First-principles data

Crystal, Symmetry, Functional, Result
CH3SiNO, Pnma, r2SCAN+D4, unit-cell volume (28 atoms) 344.5 Å³; volume per atom 12.30 Å³
L12 ThRh3, -, HSE06, unit-cell volume (4 atoms) 68.20 Å³
beta-germanium disulphide, "P2_1/c, monoclinic", OFR2, unit-cell volume 1305 Å³; number of formula units Z 16; volume per atom 27.19 Å³
cubic FeIr, "Pm-3m, cubic", r2SCAN, unit-cell volume 26.70 Å³; number of atoms in the cell 2; volume per atom 13.35 Å³
orthorhombic PbCd3Se2S2, "Pmm2, orthorhombic", PET-OMat-S (machine-learned potential), unit-cell volume (Z = 1) 243.0 Å³
monoclinic Sc8Ge2N2Se3S, "C2/m, monoclinic", PET-OMAD-S (machine-learned potential), unit-cell volume 554.7 Å³; number of atoms in the cell 32; volume per atom 17.33 Å³
Cs2Mo4O13, P-1, r2SCAN, unit-cell volume 652.1 Å³; number of atoms in the cell 38
TiGeO4, Cmmm, rigid-ion Morse (force field), unit-cell volume 119.1 Å³; number of formula units Z 2